Computed values

| compound | symmetry | system | functional | remark | result | measured |
|---|---|---|---|---|---|---|
| alpha-manganese(IV) fluoride | - | - | r²SCAN+U | - | mean on site force constant (Mn) 616 N/m; mean on site force constant (F) 176 N/m | - |
| Al2Zn3Y3 | Cmcm, No. 63 | - | DFT-r2SCAN | - | bulk modulus 73 GPa | - |
| Pnma SnS(100) on F-43m ScNiSb(110) | - | - | r²SCAN+rVV10 with HSE06 band edges | - | valence offset (film less substrate) -0.864 eV; conduction offset (film less substrate) 0.00463 eV | - |
| GaCsTe2 | C2/c, No. 15 | - | r²SCAN+rVV10 | - | bulk modulus 14 GPa | - |
| Co7Fe3 | C2/m, No. 12 | - | Meep, on r²SCAN | - | wire-grid extinction ratio at 365 nm 35.1 dB; wire-grid transmittance at 365 nm 67 % | - |
| Ir2CoNiO6 | P2/m, No. 10 | - | r²SCAN+U | - | formation energy -1.01 eV/atom | - |
| CaMgZnF6 | P-31c | - | DFT-r2SCAN | - | calculated band gap 6.35 eV | - |
| Fr2Pt3Te4 | Fmmm | - | DFT-r2SCAN | - | r2SCAN gap without the coupling 1.23 eV | - |
| SrPbO3 | R-3 | - | DFT-r2SCAN | - | lowest optical phonon at the zone centre (negative if imaginary) 100.5 cm⁻¹; mean electronic relative permittivity 4.335; long-wavelength refractive index (mean over directions) 2.082; birefringence (extraordinary less ordinary index) -0.194 | - |
| IrCs2Br4Cl2 | I4/mmm, No. 139 | - | r²SCAN+rVV10 | - | volume 31.4 Å³/atom | - |
| ZnInGaTe2Se2 | P1 | electrons | r²SCAN + SOC | - | highest power factor over relaxation time (with a coefficient of at least 100 microvolt per K, 300 K) 1.6 ×10¹⁰ W/(m K² s); highest power factor over relaxation time (with a coefficient of at least 100 microvolt per K, 600 K) 14 ×10¹⁰ W/(m K² s); highest power factor over relaxation time (with a coefficient of at least 100 microvolt per K, 900 K) 33 ×10¹⁰ W/(m K² s) | - |
| Ga3InAs2Sb2 | R3m, No. 160 | (11-20) in-plane biaxial strain of +1.5% | PET-OMat-S (machine-learned potential) | - | energy relative to the unstrained cell 3.652 meV/atom; mean in-plane stress, positive in tension 1.355 GPa | - |
| ZrMg2O4 | Pbam, No. 55 | - | PET-MAD-S 1.6 (machine-learned potential) | - | volume 11.4 Å³/atom | - |
| ordered AlSb0.25As0.75 | P-43m, No. 215 | C_Sb | r²SCAN+rVV10 with HSE06 band edges | - | transition level above valence band (0/-1) 0.08 eV; transition level below conduction band (0/-1) 1.28 eV | - |
| Si11B39N27H23 glass (at.%, 2.801 g/cc) | - | - | r²SCAN+rVV10 | a learned potential made the glass; the glass is under strong stress; this method failed its lab check; its conductivities tend to be low | Allen-Feldman thermal conductivity (600 K) 1.89 W/(m K) | - |
| BaPt(BO3)2 | R-3 | - | DFT-r2SCAN | - | energy above hull 26 meV/atom; cohesive energy 5.91 eV/atom; density 5.97 g/cm³; formation energy with spin-orbit coupling -2.204 eV/atom | - |
| titanium(IV) oxide (TiO2) | P-31m, No. 162 | - | DFT-r2SCAN | - | shear modulus 114 GPa; Young's modulus 291 GPa | TiO2 (phase not stated): shear modulus 115 GPa; TiO2 (rutile, P42/mnm): Young's modulus 284.2 GPa (polycrystal, 298 K) |
| ULMOF-2 (Li2BPDC) | - | free carriers (electrons) | HSE06 + SOC | - | Seebeck coefficient at 600 K (doping 1e+18 per cm³) -737 μV/K; Seebeck coefficient at 600 K (doping 1e+19 per cm³) -538 μV/K; Seebeck coefficient at 600 K (doping 1e+20 per cm³) -340 μV/K; Seebeck coefficient at 600 K (doping 1e+21 per cm³) -137 μV/K | - |
| Li3Sc3SnGe2 | P-62m | - | DFT-r2SCAN | - | plasma frequency 1.62 eV; rms Fermi velocity 4.02 ×10⁵ m/s; resistivity times mean free path 78.3 ×10⁻¹⁶ Ω m²; lowest plasma frequency 1.46 eV; highest plasma frequency 1.90 eV; resistivity times mean free path along best axis 57.3 ×10⁻¹⁶ Ω m² | - |
| YBaSb | I4/mmm, No. 139 | non-spin-polarized | DFT-r2SCAN | - | formation energy -1.00 eV/atom | - |
| CuMn2Se4 | Fd-3m | - | DFT-HSE06 | - | calculated gap of one spin 1.56 eV | - |
| Na2Ba6Nb2O17P2 | P-3m1, No. 164 | - | DFT-r2SCAN | - | formation energy -3.05 eV/atom | - |
| LiZnIn2 | R-3m | - | r²SCAN+D4 | - | calculated band gap 0.00 eV | - |
| Zn4BaO5 | P1, No. 1 | - | DFT-r2SCAN | - | volume 13.9 Å³/atom | - |